First-principles data

AgTlTe (Pnma)
functional: DFT-HSE06
theoretical smallest direct gap: 1.236 eV

CrCoNiCuH₄ (I4̄m2, #119), (001) surface plane
functional: DFT-r2SCAN
γ_surf: 1.13 J/m^2

KNbO(SeO3)2 (Cmc21)
functional: r2SCAN+rVV10
number of electrons in occupied 2p states per O atom: 4.9
mean energy of the filled oxygen 2p states measured from the valence band edge: -2.48 eV

Mg₂PN₃ (Cmc2₁, #36), neodymium substitutional on magnesium (Nd_{Mg})
functional: r2SCAN with HSE06 band edges
number of unpaired electrons outside 4f shells in charge state +1: 0.00
number of unpaired electrons outside 4f shells in charge state 0: 1
number of unpaired electrons outside 4f shells in charge state -1: 0.00
number of unpaired electrons outside 4f shells in charge state -3: 0.00

TaRhAuMn (I-4m2), on the lattice of TaRhNiMn
functional: DFT-r2SCAN
magnetic moment per atom: 0.00 μB/atom

AgAu2O4 (I41/a)
functional: DFT-r2SCAN
298 K rms displacement ⟨u_c²⟩^(1/2) of silver atoms: 0.120 angstrom
rms displacement of Ag perpendicular to c at 298 K: 0.074 angstrom
298 K rms displacement ⟨u_c²⟩^(1/2) of gold atoms: 0.062 angstrom
rms displacement of Au perpendicular to c at 298 K: 0.066 angstrom
298 K rms displacement ⟨u_c²⟩^(1/2) of oxygen atoms: 0.080 angstrom
rms displacement of O perpendicular to c at 298 K: 0.086 angstrom

MgZn₄Te₄Se (I4̄, #82)
functional: DFT-PBEsol
volume per atom: 27.7 Å^3/atom

Zr2TiNi3PdAs4 (Pm)
functional: DFT-r2SCAN
second-order elastic constant C44: 76.0 GPa
second-order elastic constant C55: 54.0 GPa
second-order elastic constant C66: 70.9 GPa
second-order elastic constant C15: 6.4 GPa
second-order elastic constant C25: 0.0 GPa
second-order elastic constant C35: 6.2 GPa

Y₂Co₂Zn (C2/c, #15)
functional: DFT-r2SCAN
V_zz(Y): 5.79 ×10²¹ V/m²
EFG asymmetry parameter η at the Y site: 0.85
V_zz(Co): -1.34 ×10²¹ V/m²
EFG asymmetry parameter η at the Co site: 0.03
absolute value of the nuclear quadrupole coupling constant of cobalt: 13.6 MHz
highest Co NQR frequency: 2.91 MHz

AgInTeSe (I2₁2₁2₁, #24)
functional: DFT-HSE06
theoretical band-gap energy: 0.92 eV

hexagonal TaB₂(101̄1) on a trigonal Ti₃O(0001) substrate
functional: r2SCAN+rVV10
interfacial work of separation: 4.49 J/m^2
shortest interatomic distance across the interface: 2.12 angstrom
CPD: -0.138 eV

cubic CdS(110) on a cubic GaAs(110) substrate
functional: r2SCAN+rVV10
interfacial work of separation: 1.43 J/m^2
shortest interatomic distance across the interface: 2.34 angstrom
potential energy step across the interfacial dipole layer: 0.06 eV